Computed values

C3H16F7N (P63) by r2SCAN+rVV10 -> electron DOS mass mde 0.79 m₀, effective density of states at the conduction band edge at room temperature 1.8e+19 cm⁻³, energy separation to the next conduction band 1.32 eV, hole eff. mass 8.9 m₀, valence band DOS mass 13 m₀, 300 K effective density of valence-band states NV 1.2e+21 cm⁻³
Ca3MgBr2Cl6 (C2/m) by r2SCAN+rVV10 -> electron DOS mass mde 0.62 m₀, effective density of states at the conduction band edge at room temperature 1.2e+19 cm⁻³, energy separation to the next conduction band 0.62 eV, hole eff. mass 3.4 m₀, valence band DOS mass 4.0 m₀, 300 K effective density of valence-band states NV 2e+20 cm⁻³
calcium bismuth oxide CaBiO3 (P21/c) by r²SCAN -> electron DOS mass mde 0.85 m₀, effective density of states at the conduction band edge at room temperature 2e+19 cm⁻³, energy separation to the next conduction band 0.00 eV, hole eff. mass 1.3 m₀, valence band DOS mass 4.0 m₀, 300 K effective density of valence-band states NV 2e+20 cm⁻³
cesium cerium terbium sulfide Cs3Ce2TbS6 (C2/m) by r2SCAN+rVV10 -> electron DOS mass mde 1.3 m₀, effective density of states at the conduction band edge at room temperature 3.8e+19 cm⁻³, E(next same-spin CB) − E(lowest CB) 0.25 eV, valence band DOS mass 31 m₀, 300 K effective density of valence-band states NV 4.3e+21 cm⁻³, energy separation to the next valence band of the same spin 2.00 eV
lithium magnesium palladium fluoride LiMgPdF6 (P42nm) by r²SCAN -> electron DOS mass mde 7.2 m₀, effective density of states at the conduction band edge at room temperature 4.8e+20 cm⁻³, E(next same-spin CB) − E(lowest CB) 0.00 eV, E_CBM(opposite spin) − E_CBM 0.56 eV, valence band DOS mass 25 m₀, 300 K effective density of valence-band states NV 3.2e+21 cm⁻³
cesium thallium bismuth bromide CsTl2BiBr6 (R3) by r2SCAN+rVV10 -> electron DOS mass mde 6.1 m₀, effective density of states at the conduction band edge at room temperature 3.8e+20 cm⁻³, energy separation to the next conduction band 0.09 eV, hole eff. mass 2.1 m₀, valence band DOS mass 2.2 m₀, 300 K effective density of valence-band states NV 8.3e+19 cm⁻³
C11H14Cl2N2Sn (P-1) by r2SCAN+rVV10 -> electron DOS mass mde 2.3 m₀, effective density of states at the conduction band edge at room temperature 8.9e+19 cm⁻³, energy separation to the next conduction band 0.20 eV, hole eff. mass 6.2 m₀, valence band DOS mass 6.8 m₀, 300 K effective density of valence-band states NV 4.4e+20 cm⁻³
potassium scandium neptunium telluride K3Sc2NpTe6 (C2/m) by r2SCAN+rVV10 -> electron DOS mass mde 1.4 m₀, effective density of states at the conduction band edge at room temperature 4e+19 cm⁻³, E(next same-spin CB) − E(lowest CB) 0.02 eV, hole eff. mass 1.1 m₀, valence band DOS mass 1.2 m₀, 300 K effective density of valence-band states NV 3.3e+19 cm⁻³